Computed values

[r2SCAN meta-GGA] Pb₃Mg₃(TeO₆)(PO₄)₂ (space group No. 150): mean electron mass = 0.54 m_e
[DFT (PBEsol)] ordered MgS₀.₅Se₀.₅ (space group No. 166), at 5 GPa (remark: without LO-TO splitting): top optical phonon = 366 cm-1
[r2SCAN meta-GGA] Fe₂TiGa (space group No. 225): plasma frequency = 4.21 eV, rms Fermi velocity = 2.41 ×10⁵ m/s, resistivity times mean free path = 9.06 ×10⁻¹⁶ Ω m², spin polarisation of current = 53 %
[r2SCAN meta-GGA] Sr₂Au₄Ga₃Ge (space group No. 115): interband ε2 (0.5 eV) = 70, interband ε2 (0.75 eV) = 51, interband ε2 (1 eV) = 41, interband ε2 (1.25 eV) = 36, interband ε2 (1.5 eV) = 27, interband ε2 (2 eV) = 16
[r2SCAN meta-GGA] Co5InAl4 (space group P4/mmm) (remark: metallic, and in good metals electrons carry most of the heat): bulk over shear modulus = 1.42, longitudinal sound speed = 6.59 km/s, transverse sound speed = 3.97 km/s, mean sound speed = 4.39 km/s, Debye temperature = 569 K, minimum lattice thermal conductivity = 1.5 W/(m K)
[r2SCAN meta-GGA] CaPd₅Ga₂ (space group No. 71): volume = 17.3 Å³/atom
[r2SCAN meta-GGA] Zn₂Sn₃O₈ (space group No. 12): shear modulus = 54 GPa, Young's modulus = 144 GPa
[DFT (PBEsol)] CaAgZn₂ (space group No. 166): elastic constant C13 = 23.48 GPa, elastic constant C33 = 42.25 GPa, elastic constant C44 = 19.08 GPa, Drude plasma energy (mean over directions) = 6.340 eV, Drude plasma energy (in the basal plane) = 6.945 eV, Drude plasma energy (along c) = 4.909 eV
[r2SCAN meta-GGA] ErPdSn (space group P-62m): resistivity times mean free path along worst axis = 35.3 ×10⁻¹⁶ Ω m²
[r²SCAN+rVV10] monoclinic cesium tetraiodocadmate (space group No. 11): vibrational free energy (50 K) = 7 meV/atom, vibrational free energy (100 K) = -7 meV/atom, vibrational free energy (200 K) = -51 meV/atom, vibrational free energy (298 K) = -108 meV/atom, vibrational free energy (600 K) = -326 meV/atom, vibrational free energy (1000 K) = -676 meV/atom
[r2SCAN meta-GGA] LiIrGa (space group No. 194): theoretical band gap = 0.00 eV
[r²SCAN+U] Co₃OF₅ (space group No. 6): nearest neighbours (Co–O) = 1.73 Å, nearest neighbours (Co–F) = 2.00 Å
[r²SCAN+rVV10 with HSE06 band edges] La3SbS6 (space group Cmc21), interstitial La, in the growth that favours it most (remark: further charges may be stable): formation energy with Fermi level at valence band top (charge +1) = 1.79 eV
[HSE06 hybrid DFT] HoHSe (space group P-6m2): electronic permittivity = 7.70, refractive index = 2.77, birefringence = 0.007, reflectance below the gap = 0.221, electronic polarisability = 8.03 Å³ per formula unit
[r²SCAN with HSE06 band edges] YAl7N8 (space group Cm): p type limit above valence band = 0.65 eV, n type limit below conduction band = -0.17 eV
[r2SCAN meta-GGA] Li4ZrNbTe2O12 (space group P1): states at Fermi level with spin-orbit coupling = 0.12 per eV per atom